Crystal; Space group; Theory; DOS at EF [per eV per atom]
TiV₅C₆; C2/m; r²SCAN; 0.51
Pd₄AgAu₅; P4/mmm; r²SCAN; 0.32
Mg₃Rh₂Pd; P4/mmm; r²SCAN; 0.35
ScCu₂In; P6₃/mmc; r²SCAN; 0.35
ScRhAl; Pnma; r²SCAN; 0.57
Ti; Ibam; r²SCAN; 1.00
Hf₂CuAs₃; P-4m2; r²SCAN; 0.32
Ba₄PtAu; C2/c; r2SCAN+rVV10; 0.74
Rh2Pt5; C2/m; r²SCAN; 1.24
BaCuSi3; I4mm; r²SCAN; 0.19
NbRhPt₄; Cmmm; r²SCAN; 0.84
Mg₂RhAg; P4/mmm; r²SCAN; 0.34
ScHf₃Zr₃; P6₃/m; r²SCAN; 0.62
SrAu₃Al₃; Pmmn; r²SCAN; 0.28
CaMg₂; Fd-3m; r²SCAN; 0.60
RuRhIn₂; Fm-3m; r²SCAN; 0.31
Ag3In; P63/mmc; r²SCAN; 0.31
Zr₃CoAs₂; Pnma; r²SCAN; 0.53
YPt₆Zn; P4/mmm; r²SCAN; 0.79
Ca₂CoAl₄Ge₂; I4/mmm; r²SCAN; 0.23
Heusler Au₂TiIn; -; r²SCAN; 0.38
La2PtAu; Amm2; r²SCAN; 0.82
Cu₃AsS₄; P-43m; r²SCAN; 0.24
SrPd₂In; Pmma; r²SCAN; 0.39
La₂₃Mg₄Ni₇; P6₃mc; r²SCAN; 1.05
ScZrZn₂Ga₂; P-3m1; r²SCAN; 0.39
TiV₅Mn₆; Cmmm; r²SCAN; 0.52
La2Pt4AgGa3; P-4m2; r²SCAN; 0.39
Y₅AgZn₄; P4/mmm; r²SCAN; 0.87
YAu₄Al₂; Pnma; r²SCAN; 0.39
Ce₂Ni₅B₄; C2/m; r²SCAN; 0.69
Hf₂Ni₃AuAl₂; P3m1; r²SCAN; 0.23